Computed values

According to HSE06 with spin–orbit coupling, holes in Cs2AgInCl6 double perovskite [Fm-3m] has an absolute Seebeck coefficient S(T = 600 K) at doping level N = 1e+18 cm⁻³ of 706 μV K⁻¹, an absolute Seebeck coefficient S(T = 600 K) at doping level N = 1e+19 cm⁻³ of 507 μV K⁻¹, an absolute Seebeck coefficient S(T = 600 K) at doping level N = 1e+20 cm⁻³ of 309 μV K⁻¹ and an absolute Seebeck coefficient S(T = 600 K) at doping level N = 1e+21 cm⁻³ of 113 μV K⁻¹.
At the r2SCAN+rVV10 level, a small electron polaron in C₁₆H₁₄N₄O₆ [P2₁/c] shows an E_trap of 0.37 eV, an Ec − Et of 0.89 eV, a lattice distortion energy of 0.52 eV and a hopping energy barrier E_hop of 0.06 eV.
According to r2SCAN, La₂Au₂Ga [P4/mbm] has an electric field gradient (EFG) Vzz at lanthanum nuclei of 2.38 ×10²¹ V/m², a modulus of the lanthanum nuclear quadrupole coupling e²Qq/h of 11.9 MHz, a highest La NQR frequency of 2.50 MHz, an electric field gradient (EFG) Vzz at gallium nuclei of 2.02 ×10²¹ V/m² and a quadrupole asymmetry parameter for gallium of 0.00.
According to SevenNet-l3i5+D3(BJ) (machine-learned potential), Ti₂S₄Br₃Cl [P1] has a highest phonon frequency at q = 0 for the cell used in the calculation of 572.8 cm⁻¹.
According to r2SCAN with HSE06 band edges, the Na_Ca defect in orthorhombic Ca₂Ge (4c position, (x, y, z) = (0.02, 0.25, 0.18), growth chemical potentials minimizing the defect's E_form) has a formation energy with the Fermi level at midgap of 0.12 eV.
At the r2SCAN level, Bi₄O₃(BO₃)₂ [P2₁/c] shows an energy separation ΔE to the next valence band of 0.00 eV.
According to PBEsol+DMFT, CuIn₂PtO₆ [R3] has a largest persistent d-electron local moment in the paramagnet of 0.917 μB and an instantaneous d-shell moment (maximum over sites) of 0.973 μB.
According to r2SCAN, BaIrZnGa₂ [P4/mmm] has a CIE L* of 71, a CIELAB a* (+ red, − green) of -1, a colour coordinate b* of -3 and a C* value in CIELAB color space of 3.
According to HSE06 with spin–orbit coupling, CB electrons in IrSiTe [P2₁/c] has a highest power factor normalised by the relaxation time at 300 K of 28 ×10¹⁰ W/(m K² s), a highest power factor normalised by the relaxation time at 600 K of 58 ×10¹⁰ W/(m K² s) and a highest power factor normalised by the relaxation time at 900 K of 73 ×10¹⁰ W/(m K² s).
At the r2SCAN level, Zr₂OsZn [Fm3̄m] shows an elastic shear modulus of 53 GPa and a Young's modulus (Y) of 143 GPa.
According to r2SCAN+rVV10, BaAuP [P6₃/mmc] has a calculated band gap including spin-orbit coupling of 0.00 eV.
At the r2SCAN level, CaBi2RuO6 [C2] shows a ratio of bulk modulus to shear modulus of 2.61, a longitudinal wave speed cL of 3.40 km/s, a vt of 1.71 km/s, a mean acoustic wave velocity of 1.92 km/s, a Debye temperature of 237 K and an amorphous limit of the lattice thermal conductivity of 0.65 W/(m·K).
According to r2SCAN, Mg₂Ni₃Al [R3̄m] has a modulus of the nickel nuclear quadrupole coupling e²Qq/h of 19.9 MHz, a highest Ni NQR frequency of 10.5 MHz, an electric field gradient (EFG) Vzz at aluminum nuclei of -3.87 ×10²¹ V/m², a quadrupole asymmetry parameter for aluminum of 0.00, a modulus of the aluminum nuclear quadrupole coupling e²Qq/h of 13.7 MHz and a highest Al NQR frequency of 4.11 MHz.
According to r2SCAN, BaTb₂O₄ [Pnma] has a static εr of 18.7.
At the WC level, Rb₃ClBr₂ [P3̄m1] shows a hole effective mass (harmonic mean over directions) of 1.909 m_0.
At the HSE06 level, PuAl₃ [Pm3̄m] shows an atomic volume of 19.4 Å³/atom.
According to r2SCAN, InGa2Al2P5 [I-4m2] (on the lattice of InGa2Al2As5) has a minimum optical phonon frequency ω_min at the Γ point (imaginary modes negative) of 71.15 cm⁻¹.
According to r2SCAN, Ni2GaAl [P63/mmc] has an atomic volume of 12.7 Å³/atom.
According to a photodiode's simulation (drift-diffusion, with HSE06's gap and carriers and r2SCAN's spectrum), CuHg₂AlS₄ [I4̄2m] (wavelength: 940, thickness: 600, diameter: 5, bias: 1.2, gap: HSE06, bands: hse06) has a quantum efficiency under 940 nm illumination of 0.00 % and a bandwidth × quantum efficiency of 0.00 GHz.
At the r2SCAN level, Tl₃Mg₂SbS₆ [C2/m] shows an electron DOS effective mass of 0.77 m_0, a 300 K effective density of conduction-band states NC of 1.7e+19 cm^-3, an energy separation between the two lowest conduction bands of 1.54 eV, a hole mass of 0.27 m_0, a density of states effective mass of holes of 0.58 m_0 and a VB effective density of states at 300 K of 1.1e+19 cm^-3.
At the r2SCAN level, Mg4MoPt15 [P4/mmm] shows a density of states at the Fermi level of 0.76 per eV per atom.
At the HSE06 level, Se substituting for S in Rb2Zn3S4 [Ibam] (1 in 16) shows a substitutional energy of 0.15 eV.
At the r2SCAN+U level, Zn2MnF6 [R3] shows a distance between the nearest zinc and fluorine atoms of 2.00 Å and a distance between the nearest manganese and fluorine atoms of 2.07 Å.
According to PBEsol, the V_Na[0] defect in NaMnCl₃ [R3̄] (30 atoms/cell) has a total spin magnetic moment of the cell of 29 μB and a largest local magnetic moment (spin contribution) of 4.441 μB.